DFT results

KCuMoS4 (I-4)
functional: DFT (r2SCAN)
unit cell volume: 349.6 Å³
number of formula units Z: 2

CsPdUS3 (Cmcm)
functional: r2SCAN+rVV10
unit cell volume: 615.4 Å³
number of formula units Z: 4
volume per atom: 25.64 Å³

B7P3As2Sb2 (R3m)
functional: DFT (PBEsol)
unit cell volume (hexagonal axes, Z = 3): 584.9 Å³

Ta2Nb3Ag (Cmmm)
functional: r2SCAN+rVV10
unit cell volume: 212.1 Å³
number of atoms in the cell: 12
volume per atom: 17.68 Å³